First-principles data

Formula, Symmetry, System, Method, Remark, Result
Cr4BC, P4/nbm, "m/n superlattice, m = 1, n = 1", r²SCAN+rVV10, -, formation energy from the elements 0.0 eV/atom
Cu2B2SeS3, C2, -, r2SCAN, -, one-dimensional r.m.s. amplitude of vibration of copper atoms at 298 K 0.097 angstrom; one-dimensional r.m.s. amplitude of vibration of boron atoms at 298 K 0.077 angstrom; one-dimensional r.m.s. amplitude of vibration of selenium atoms at 298 K 0.070 angstrom; one-dimensional r.m.s. amplitude of vibration of sulfur atoms at 298 K 0.071 angstrom
Ta2TiIn2Se6, C2/m, -, r²SCAN+rVV10, -, In 5s orbital occupancy per atom 1.5; centre of gravity of the occupied In 5s states with respect to the Fermi energy -4.55 eV; In 5p orbital occupancy per atom 1.4; Ti 3d orbital occupancy per atom 2.7; centre of gravity of the occupied Ti 3d states with respect to the Fermi energy -2.75 eV; Ta 5d orbital occupancy per atom 3.9
CuScTe2, P-421m, -, r²SCAN+rVV10, -, absolute value of the nuclear quadrupole coupling constant of scandium 10.4 MHz; maximum scandium nuclear quadrupole resonance (NQR) frequency 2.21 MHz; main component Vzz of the EFG tensor at Te 10.9 ×10²¹ V/m²; EFG asymmetry parameter η at the Te site 0.97
GaAlCu3NiHf2, P3m1, -, r2SCAN, -, density of electronic states g(E) within roughly 0.4 eV on either side of the Fermi level 0.396 states/eV per atom
Ti2AmO6, C2/m, -, r2SCAN, -, O 2p orbital occupancy per atom 4.8; occupied O 2p band center relative to the valence band maximum -2.92 eV
MoLaRa2O6, C2/m, -, r²SCAN+U, -, formation energy from the elements -2.9 eV/atom
In2MgSiO6, I4/m, -, WC, -, calculated bandgap energy 0.6 eV
RhNb5, Cmmm, -, r2SCAN, -, volume per atom 17 Å³ per atom
ruarsite (RuAsS), -, -, r2SCAN, -, one-dimensional r.m.s. amplitude of vibration of ruthenium atoms at 0 K 0.029 angstrom; one-dimensional r.m.s. amplitude of vibration of arsenic atoms at 0 K 0.035 angstrom; one-dimensional r.m.s. amplitude of vibration of sulfur atoms at 0 K 0.041 angstrom
YGaO3, P63/mmc, electrons, r²SCAN + SOC, -, largest ratio of power factor to scattering time at 300 K 2.5 ×10¹⁰ W/(m K² s); largest ratio of power factor to scattering time at 600 K 7.0 ×10¹⁰ W/(m K² s); largest ratio of power factor to scattering time at 900 K 13 ×10¹⁰ W/(m K² s)
PuCr2Li3S6, C2/m, -, r2SCAN, -, size of the spin moment per chromium atom with spin-orbit interaction included 2.88 μ_B; size of the spin moment per plutonium atom with spin-orbit interaction included 4.44 μ_B; net spin magnetic moment including spin–orbit interaction 10.85 μB per formula unit
GaCuHf, P6_3/mmc, -, r2SCAN, -, CIELAB lightness 72; color coordinate a* 5; CIELAB yellow-blue coordinate b* 7; CIELAB chroma C* 8
PbCa2Br6, C2/m, -, TASK, doubtful, mh* (harmonic average over directions) 1.692 m0
RuV2(11-20), P-3m1, film thickness 8.4 Å, PBEsol, -, E_vac − EF 4.8 eV
BeHg4Se5, I-4, point defect Se(Hg), r²SCAN+rVV10 with HSE06 band edges, further charges may be stable, "ZPL of the conduction-band-to-defect transition (initial charge state +1) 0.43 eV; reorganisation energy λ for electron capture by a centre of charge +1 0.49 eV; avg. phonon energy (e⁻ capture at q = +1) 19 meV; S (Huang–Rhys, lower bound) for e⁻ capture at q = +1 25.7; configuration-coordinate crossing-point barrier for electron capture by the +1 charge state 0.00 eV"
Ni3MgS4, P-43m, sheared by +1.5% between the [001] and [110] axes, PBEsol, -, density of electronic states g(E) within roughly 0.2 eV on either side of the Fermi level 0.812 states/eV per atom; E(ε) − E(0) 0.251 meV per atom; τ 0.325 GPa
NiLaC2, Amm2, -, LDA, -, volume per atom 13 Å³ per atom
Ge2TeSe4S2, C2, -2% [010] uniaxial strain, rVV10, -, density of electronic states g(E) within roughly 0.2 eV on either side of the Fermi level 0.202 states/eV per atom; E(ε) − E(0) 2.015 meV per atom; applied uniaxial stress (σ > 0 for tension) -1.338 GPa
NiBa3C6, P6_3/m, -, r²SCAN+rVV10, -, volume per atom 23 Å³ per atom
TaNb3Ru2, Cmmm, -, r2SCAN, -, PDOS(EF) of tantalum 5d orbitals per eV per atom of Ta 0.38; PDOS(EF) of niobium 4d orbitals per eV per atom of Nb 0.41; PDOS(EF) of ruthenium 4d orbitals per eV per atom of Ru 0.37
Sn3Pt4Sr2As, P-4m2, -, r2SCAN, -, bandwidth of hyperbolic dispersion 0.00 eV; average interband ε₂ between 800 and 2500 nm 39
ZrHf3CN2, R3m, +4.5% axial strain along [11-20] at fixed cross-section, LDA, -, density of electronic states g(E) within roughly 0.2 eV on either side of the Fermi level 0.487 states/eV per atom
GdLaGeN2O2, P3m1, -, B3PW91, -, magnetic moment per atom 1.0 Bohr magnetons per atom
Ni2CoLa8, C2/m, -, r2SCAN, -, net magnetization 0.008 T; spin polarisation P(EF) 5 %
RhCo4Fe3, P4/mmm, -, r2SCAN, -, imaginary part of the interband dielectric function at 3 eV 21; imaginary part of the interband dielectric function at 5 eV 5.5
MoV2SiO6, P1, -, r²SCAN+U, -, Curie temperature 708 K; magnetic ordering temperature in the mean-field approximation 1620 K; θCW -1590 K; energy width of the spin-wave spectrum 335 meV; spin-wave stiffness 797 meV Å²; exchange stiffness constant Aex 6.4 pJ/m
pyrochlore Ti2Lu2O7, -, -, HSE06, -, calculated minimum vertical gap between the valence and conduction bands 4.37 eV; calculated electronic band gap Eg with SOC included 4.31 eV
CrCu3Se4, I-42m, -, r2SCAN, -, PDOS(EF) of copper 3d orbitals per eV per atom of Cu 0.41; PDOS(EF) of chromium 3d orbitals per eV per atom of Cr 0.48; PDOS(EF) of selenium 4p orbitals per eV per atom of Se 0.46
Be2KB3O7, C2/c, holes, r²SCAN + SOC, -, largest ratio of power factor to scattering time at 300 K 12 ×10¹⁰ W/(m K² s); largest ratio of power factor to scattering time at 600 K 18 ×10¹⁰ W/(m K² s); largest ratio of power factor to scattering time at 900 K 19 ×10¹⁰ W/(m K² s)
ZnIn2GeN4, I-42m, -, r2SCAN, -, maximum longitudinal piezoelectric modulus e 0.63 C/m²; maximum longitudinal piezoelectric strain coefficient 3.1 pC/N; maximum shear piezoelectric charge constant 6.2 pC/N; magnitude of the hydrostatic piezoelectric coefficient dh 0.0 pC/N; largest longitudinal piezoelectric voltage constant 27.2 mV m/N; largest electromechanical coupling k_t² 1.2 %
HfTi2O, Cmmm, -, r2SCAN, -, formation energy from the elements -1.6 eV/atom